Computed values

| Formula | Space group | Case | Functional | Remark | Result |
|---|---|---|---|---|---|
| KGd2CuMo4O16 | No. 15 | - | r2SCAN | - | elastic constant (C46) -0.4 GPa |
| FeRh4CuIn2 | No. 123 | - | r2SCAN | - | states at the Fermi level 0.31 per eV per atom |
| Lu4S | No. 166 | constrained to the Sc4S lattice | PBEsol | - | lowest optical phonon at the zone centre (negative if imaginary) 47.12 cm⁻¹ |
| YZn3N3 | P63/mmc | Zr on Y's site, in equilibrium with the phases into which the crystal would decompose | r²SCAN with HSE06 band edges | - | formation energy with Fermi level in mid gap 0.33 eV |
| MoTeS/Bi2Te2S vdW heterojunction | - | - | HSE06 with r²SCAN's spin-orbit shift | - | calculated upper sheet's gap 1.49 eV |
| Ta2VWN4 | No. 156 | -2.4% isotropic strain within the (0001) plane | r2SCAN | - | density of states within about 0.2 eV of the Fermi level 0.225 states/eV per atom; energy relative to the unstrained cell 29.98 meV/atom; mean in-plane stress, positive in tension -20.38 GPa |
| Co2Ge3 | No. 15 | - | r2SCAN | - | energy of formation 0.02 eV/atom |
| tetragonal TaO2(100)/tetragonal ZnSnSb2(110) | - | - | r²SCAN+rVV10 | this method failed a lab check: work of separation | work of separation 0.75 J/m² |